When triclinic Mn1 Nb1 O3 (P-1, no. 2) is calculated with r2SCAN+U, the elastic shear modulus is 59.0 GPa, the Young's modulus (Y) is 158 GPa, the Poisson's ratio (μ) is 0.34, the theoretical density is 5.53 g/cm³, the bulk modulus is 159 GPa and the elastic anisotropy index Aᵁ is 0.71. We ran r2SCAN+U on orthorhombic F1 O3 V2 (Amm2, no. 38) and found that its 3d orbital population per V atom (occupied states) is 3.0, its mean energy of the filled vanadium 3d states measured from the valence band edge is -3.08 eV, its 2p orbital population per O atom (occupied states) is 4.9, its mean energy of the filled oxygen 2p states measured from the valence band edge is -4.27 eV, its 2p orbital population per F atom (occupied states) is 5.6 and its mean energy of the filled fluorine 2p states measured from the valence band edge is -6.12 eV.